{"formula": "Hg7Sn", "sg": "Fm-3m", "xc": "LDA", "unit cell volume [Å³]": 727.1, "number of formula units Z": 4}
{"formula": "magnesium dimolybdate", "sg": "No. 14", "xc": "SCAN", "unit cell volume [Å³]": 625.2, "number of formula units Z": 4, "volume per atom [Å³]": 15.63}
{"formula": "CoCu₃Al₂", "sg": "No. 12", "xc": "EAM (force field)", "unit cell volume [Å³]": 160.4, "number of formula units Z": 2}
{"formula": "Al₃NPAs", "sg": "No. 156", "xc": "GGA-PBEsol", "unit cell volume [Å³]": 105.1, "number of atoms in the cell": 6}
{"formula": "zinc sulfide", "sg": "No. 166", "xc": "PET-OMat-S+D3(BJ) (machine-learned potential)", "unit cell volume (hexagonal axes, 12 atoms) [Å³]": 237.8}
{"formula": "CaZnTeO₅", "sg": "No. 15", "xc": "r²SCAN", "unit cell volume [Å³]": 414.4, "number of formula units Z": 4, "volume per atom [Å³]": 12.95}
{"formula": "ZrMnGe", "sg": "No. 62", "xc": "r²SCAN", "unit cell volume [Å³]": 204.7, "number of atoms in the cell": 12, "volume per atom [Å³]": 17.06}
{"formula": "Li3ClI2", "sg": "Imm2", "xc": "GGA-PBEsol", "unit cell volume [Å³]": 329.0, "number of atoms in the cell": 12, "volume per atom [Å³]": 27.41}
{"formula": "Ti₄C₃Bi", "sg": "No. 166", "xc": "r²SCAN", "unit cell volume (hexagonal axes) [Å³]": 314.6, "number of atoms in the cell": 24}
{"formula": "Sr3Cu3Zn8", "sg": "Immm", "xc": "r²SCAN", "unit cell volume (28 atoms) [Å³]": 558.3}
{"formula": "tantalum hemicarbide", "sg": "No. 140", "xc": "GGA-PBEsol", "unit cell volume [Å³]": 152.6, "number of formula units Z": 4}
{"formula": "In3GaSb4", "sg": "P-43m", "xc": "MACE-MPA-0 (machine-learned potential)", "unit cell volume [Å³]": 275.4, "number of atoms in the cell": 8}